[r2SCAN meta-GGA] VBe4C3 in P63/mmc: density = 3.50 g/cc, E_hull (compound itself excluded from the hull) = 78 meV/atom, E_coh per atom = 5.63 eV atom⁻¹, electronic DOS g(EF) = 0.15 per eV per atom
[r2SCAN meta-GGA] BaAuRuO5 in Imma: largest altermagnetic splitting between spin-up and spin-down bands = 0.34 eV, average altermagnetic spin splitting = 0.066 eV, energy by which the lowest altermagnetic ordering is favored over its best non-AM competitor = -16.9 meV per magnetic atom
[r2SCAN+rVV10] Ba3Gd2Th5As10 in P-3m1: density = 7.51 g/cc, E_hull (compound itself excluded from the hull) = 7 meV/atom, E_coh per atom = 5.51 eV atom⁻¹, electronic DOS g(EF) = 0.23 per eV per atom
[HSE06 hybrid DFT] NaCaAlH6 in F-43m: calculated min. direct gap = 3.21 eV